r2SCAN meta-GGA run on SrIr2Ge (R-3m, no. 166) finished: net magnetic moment = 0.00 μB/formula unit
GGA-PBEsol run on Zr19TiSnSb12N3 (P312, no. 149) finished: total magnetic moment per formula unit = 0.00 μB